Simulation summary

monoclinic C₂H₆BaN₈O₄ in C2/c, #15, holes
functional: r²SCAN with spin–orbit coupling
remark: The holes are so heavy that they may hop rather than move in bands, which the calculation assumes
highest power factor over relaxation time (300 K): 7.6 ×10¹⁰ W/(m K² s)
highest power factor over relaxation time (600 K): 9.3 ×10¹⁰ W/(m K² s)
highest power factor over relaxation time (900 K): 9.5 ×10¹⁰ W/(m K² s)

BaCu2S2 in I4/mmm, electrons
functional: HSE06 with spin–orbit coupling
highest power factor over relaxation time (300 K): 5.3 ×10¹⁰ W/(m K² s)
highest power factor over relaxation time (600 K): 15 ×10¹⁰ W/(m K² s)
highest power factor over relaxation time (900 K): 23 ×10¹⁰ W/(m K² s)

defect chalcopyrite Ga₂Te₄Zn, conduction electrons
functional: r²SCAN with spin–orbit coupling
highest power factor over relaxation time (300 K): 10 ×10¹⁰ W/(m K² s)
highest power factor over relaxation time (600 K): 35 ×10¹⁰ W/(m K² s)
highest power factor over relaxation time (900 K): 63 ×10¹⁰ W/(m K² s)

trigonal O₉P₃Sn in P312, #149, conduction electrons
functional: HSE06 with spin–orbit coupling
highest power factor over relaxation time (300 K): 3.9 ×10¹⁰ W/(m K² s)
highest power factor over relaxation time (600 K): 7.0 ×10¹⁰ W/(m K² s)
highest power factor over relaxation time (900 K): 7.5 ×10¹⁰ W/(m K² s)

Zn3V2O8 in Cmce, electrons
functional: HSE06 with spin–orbit coupling
highest power factor over relaxation time (300 K): 14 ×10¹⁰ W/(m K² s)
highest power factor over relaxation time (600 K): 18 ×10¹⁰ W/(m K² s)
highest power factor over relaxation time (900 K): 19 ×10¹⁰ W/(m K² s)

monoclinic Pb₆Se₅ in C2/m, #12, holes
functional: r²SCAN with spin–orbit coupling
remark: The undoped crystal's own electrons and holes change the coefficient by 10 μV/K or more up to 10²⁰ per cm³ at 300 K, up to 10²¹ at 600 K and up to 10²¹ at 900 K, and the second set's often at heavier doping and lower temperature too. Those values, of which some even have their sign reversed, hang on the overlap, and on giving electrons and holes the same relaxation time. r2SCAN can close a real gap. HSE06 gives these bands no gap
highest power factor over relaxation time (300 K): 5.3 ×10¹⁰ W/(m K² s)
highest power factor over relaxation time (600 K): 9.9 ×10¹⁰ W/(m K² s)
highest power factor over relaxation time (900 K): 7.0 ×10¹⁰ W/(m K² s)

orthorhombic Al₂PbS₄ in Cccm, #66, conduction electrons
functional: HSE06 with spin–orbit coupling
highest power factor over relaxation time (300 K): 6.2 ×10¹⁰ W/(m K² s)
highest power factor over relaxation time (600 K): 13 ×10¹⁰ W/(m K² s)
highest power factor over relaxation time (900 K): 20 ×10¹⁰ W/(m K² s)

orthorhombic Sc₂Se₂Te in Immm, #71, holes
functional: HSE06 with spin–orbit coupling
highest power factor over relaxation time (with a coefficient of at least 100 microvolt per K, 300 K): 2.3 ×10¹⁰ W/(m K² s)
highest power factor over relaxation time (with a coefficient of at least 100 microvolt per K, 600 K): 16 ×10¹⁰ W/(m K² s)

monoclinic As₃Cd₂Ge₂P in C2, #5, holes
functional: r²SCAN with spin–orbit coupling
remark: The undoped crystal's own electrons and holes change the coefficient by 10 μV/K or more up to 10¹⁸ per cm³ at 600 K and up to 10¹⁹ at 900 K, and the second set's often at heavier doping and lower temperature too. Those values hang on the gap, and on giving electrons and holes the same relaxation time. r2SCAN usually makes a gap too narrow. HSE06 gives these bands a gap of 0.83 eV
highest power factor over relaxation time (with a coefficient of at least 100 microvolt per K, 300 K): 5.7 ×10¹⁰ W/(m K² s)
highest power factor over relaxation time (with a coefficient of at least 100 microvolt per K, 600 K): 27 ×10¹⁰ W/(m K² s)

CaYAgSe3 in P21/m, electrons
functional: r²SCAN with spin–orbit coupling
remark: The undoped crystal's own electrons and holes change the coefficient by 10 μV/K or more up to 10¹⁸ per cm³ at 900 K, and the second set's often at heavier doping and lower temperature too. Those values hang on the gap, and on giving electrons and holes the same relaxation time. r2SCAN usually makes a gap too narrow. HSE06 gives these bands a gap of 1.52 eV
highest power factor over relaxation time (300 K): 3.9 ×10¹⁰ W/(m K² s)
highest power factor over relaxation time (600 K): 11 ×10¹⁰ W/(m K² s)
highest power factor over relaxation time (900 K): 18 ×10¹⁰ W/(m K² s)

orthorhombic perovskite NaO₃Ta in Pnma, #62, conduction electrons
functional: HSE06 with spin–orbit coupling
highest power factor over relaxation time (300 K): 22 ×10¹⁰ W/(m K² s)
highest power factor over relaxation time (600 K): 60 ×10¹⁰ W/(m K² s)
highest power factor over relaxation time (900 K): 97 ×10¹⁰ W/(m K² s)

rhombohedral AsHgInSe in R3m, #160, holes
functional: r²SCAN with spin–orbit coupling
remark: The undoped crystal's own electrons and holes change the coefficient by 10 μV/K or more up to 10¹⁹ per cm³ at 300 K, up to 10¹⁹ at 600 K and up to 10²⁰ at 900 K, and the second set's often at heavier doping and lower temperature too. Those values, of which some even have their sign reversed, hang on the gap, and on giving electrons and holes the same relaxation time. r2SCAN can close a real gap
highest power factor over relaxation time (300 K): 7.1 ×10¹⁰ W/(m K² s)
highest power factor over relaxation time (600 K): 25 ×10¹⁰ W/(m K² s)
highest power factor over relaxation time (900 K): 49 ×10¹⁰ W/(m K² s)

orthorhombic Ag₂GeSSe₂ in Cmc2₁, #36, holes
functional: HSE06 with spin–orbit coupling
highest power factor over relaxation time (300 K): 5.2 ×10¹⁰ W/(m K² s)
highest power factor over relaxation time (600 K): 20 ×10¹⁰ W/(m K² s)
highest power factor over relaxation time (900 K): 36 ×10¹⁰ W/(m K² s)

hexagonal BaSb in P6̄2m, #189, conduction electrons
functional: HSE06 with spin–orbit coupling
highest power factor over relaxation time (300 K): 18 ×10¹⁰ W/(m K² s)
highest power factor over relaxation time (600 K): 46 ×10¹⁰ W/(m K² s)
highest power factor over relaxation time (900 K): 77 ×10¹⁰ W/(m K² s)

monoclinic BGa₇N₈ in Cm, #8, conduction electrons
functional: HSE06 with spin–orbit coupling
highest power factor over relaxation time (300 K): 2.0 ×10¹⁰ W/(m K² s)
highest power factor over relaxation time (600 K): 5.5 ×10¹⁰ W/(m K² s)
highest power factor over relaxation time (900 K): 9.8 ×10¹⁰ W/(m K² s)

trigonal GeInO₆Ta in P3̄1c, #163, conduction electrons
functional: HSE06 with spin–orbit coupling
highest power factor over relaxation time (with a coefficient of at least 100 microvolt per K, 300 K): 2.6 ×10¹⁰ W/(m K² s)
highest power factor over relaxation time (with a coefficient of at least 100 microvolt per K, 600 K): 24 ×10¹⁰ W/(m K² s)

orthorhombic Ge₂O₇Ta₂ in Cmc2₁, #36, holes
functional: r²SCAN with spin–orbit coupling
highest power factor over relaxation time (300 K): 4.7 ×10¹⁰ W/(m K² s)
highest power factor over relaxation time (600 K): 13 ×10¹⁰ W/(m K² s)
highest power factor over relaxation time (900 K): 19 ×10¹⁰ W/(m K² s)

cubic AsEr in Fm3̄m, #225, conduction electrons
functional: HSE06 hybrid DFT
highest power factor over relaxation time (300 K): 2.0 ×10¹⁰ W/(m K² s)
highest power factor over relaxation time (600 K): 7.8 ×10¹⁰ W/(m K² s)
highest power factor over relaxation time (900 K): 16 ×10¹⁰ W/(m K² s)

HgCd2O3 in Imm2, holes
functional: r²SCAN with spin–orbit coupling
remark: The undoped crystal's own electrons and holes change the coefficient by 10 μV/K or more up to 10²⁰ per cm³ at 300 K, up to 10²⁰ at 600 K and up to 10²¹ at 900 K, and the second set's often at heavier doping and lower temperature too. Those values, of which some even have their sign reversed, hang on the gap, and on giving electrons and holes the same relaxation time. r2SCAN usually makes a gap too narrow. HSE06 gives these bands a gap of 0.29 eV
highest power factor over relaxation time (300 K): 15 ×10¹⁰ W/(m K² s)
highest power factor over relaxation time (600 K): 39 ×10¹⁰ W/(m K² s)
highest power factor over relaxation time (900 K): 50 ×10¹⁰ W/(m K² s)

tetragonal BiO₈P₂Y in I4̄m2, #119, holes
functional: HSE06 with spin–orbit coupling
highest power factor over relaxation time (300 K): 15 ×10¹⁰ W/(m K² s)
highest power factor over relaxation time (600 K): 32 ×10¹⁰ W/(m K² s)
highest power factor over relaxation time (900 K): 46 ×10¹⁰ W/(m K² s)

hexagonal AuScSi in P6̄m2, #187, holes
functional: HSE06 with spin–orbit coupling
highest power factor over relaxation time (300 K): 0.96 ×10¹⁰ W/(m K² s)
highest power factor over relaxation time (600 K): 3.3 ×10¹⁰ W/(m K² s)
highest power factor over relaxation time (900 K): 5.5 ×10¹⁰ W/(m K² s)

AgMgInSe3 in Cm, holes
functional: r²SCAN with spin–orbit coupling
remark: The undoped crystal's own electrons and holes change the coefficient by 10 μV/K or more up to 10¹⁸ per cm³ at 600 K and up to 10¹⁹ at 900 K, and the second set's often at heavier doping and lower temperature too. Those values hang on the gap, and on giving electrons and holes the same relaxation time. r2SCAN usually makes a gap too narrow. HSE06 gives these bands a gap of 1.21 eV
highest power factor over relaxation time (300 K): 14 ×10¹⁰ W/(m K² s)
highest power factor over relaxation time (600 K): 26 ×10¹⁰ W/(m K² s)
highest power factor over relaxation time (900 K): 35 ×10¹⁰ W/(m K² s)

monoclinic FO₄PTi in C2/c, #15, conduction electrons
functional: r²SCAN with spin–orbit coupling
highest power factor over relaxation time (300 K): 13 ×10¹⁰ W/(m K² s)
highest power factor over relaxation time (600 K): 20 ×10¹⁰ W/(m K² s)
highest power factor over relaxation time (900 K): 21 ×10¹⁰ W/(m K² s)

orthorhombic MgP₂Sr₂ in Cmc2₁, #36, conduction electrons
functional: HSE06 with spin–orbit coupling
highest power factor over relaxation time (300 K): 5.6 ×10¹⁰ W/(m K² s)
highest power factor over relaxation time (600 K): 17 ×10¹⁰ W/(m K² s)
highest power factor over relaxation time (900 K): 33 ×10¹⁰ W/(m K² s)

monoclinic As₂Se₂Te in C2/m, #12, holes
functional: HSE06 with spin–orbit coupling
highest power factor over relaxation time (300 K): 10 ×10¹⁰ W/(m K² s)
highest power factor over relaxation time (600 K): 25 ×10¹⁰ W/(m K² s)
highest power factor over relaxation time (900 K): 40 ×10¹⁰ W/(m K² s)

MgSe₄Y₂ spinel, holes
functional: r²SCAN with spin–orbit coupling
highest power factor over relaxation time (300 K): 7.0 ×10¹⁰ W/(m K² s)
highest power factor over relaxation time (600 K): 18 ×10¹⁰ W/(m K² s)
highest power factor over relaxation time (900 K): 28 ×10¹⁰ W/(m K² s)

tetragonal BeSe₄Zn₃ in I4̄2m, #121, holes
functional: HSE06 with spin–orbit coupling
highest power factor over relaxation time (300 K): 7.0 ×10¹⁰ W/(m K² s)
highest power factor over relaxation time (600 K): 25 ×10¹⁰ W/(m K² s)
highest power factor over relaxation time (900 K): 51 ×10¹⁰ W/(m K² s)

tetragonal Na₄S₄Sn in P4̄2₁c, #114, conduction electrons
functional: HSE06 with spin–orbit coupling
highest power factor over relaxation time (300 K): 2.3 ×10¹⁰ W/(m K² s)
highest power factor over relaxation time (600 K): 6.2 ×10¹⁰ W/(m K² s)
highest power factor over relaxation time (900 K): 10 ×10¹⁰ W/(m K² s)

Zn3BeO4 in Pmn21, electrons
functional: r²SCAN with spin–orbit coupling
highest power factor over relaxation time (300 K): 2.2 ×10¹⁰ W/(m K² s)
highest power factor over relaxation time (600 K): 6.1 ×10¹⁰ W/(m K² s)
highest power factor over relaxation time (900 K): 11 ×10¹⁰ W/(m K² s)

monoclinic ordered Hg₀.₅Zn₀.₅S in Cm, #8, holes
functional: r²SCAN with spin–orbit coupling
remark: The undoped crystal's own electrons and holes change the coefficient by 10 μV/K or more up to 10¹⁸ per cm³ at 900 K, and the second set's often at heavier doping and lower temperature too. Those values hang on the gap, and on giving electrons and holes the same relaxation time. r2SCAN usually makes a gap too narrow. HSE06 gives these bands a gap of 1.52 eV
highest power factor over relaxation time (with a coefficient of at least 100 microvolt per K, 300 K): 8.6 ×10¹⁰ W/(m K² s)

stannite Ag2CdGeSe4 in I-42m, holes
functional: HSE06 with spin–orbit coupling
highest power factor over relaxation time (300 K): 14 ×10¹⁰ W/(m K² s)
highest power factor over relaxation time (600 K): 40 ×10¹⁰ W/(m K² s)
highest power factor over relaxation time (900 K): 60 ×10¹⁰ W/(m K² s)

monoclinic BiS₃Sc in P2₁/m, #11, conduction electrons
functional: r²SCAN with spin–orbit coupling
remark: The undoped crystal's own electrons and holes change the coefficient by 10 μV/K or more up to 10¹⁸ per cm³ at 900 K, and the second set's often at heavier doping and lower temperature too. Those values hang on the gap, and on giving electrons and holes the same relaxation time. r2SCAN usually makes a gap too narrow. HSE06 gives these bands a gap of 1.39 eV
highest power factor over relaxation time (300 K): 9.0 ×10¹⁰ W/(m K² s)
highest power factor over relaxation time (600 K): 17 ×10¹⁰ W/(m K² s)
highest power factor over relaxation time (900 K): 21 ×10¹⁰ W/(m K² s)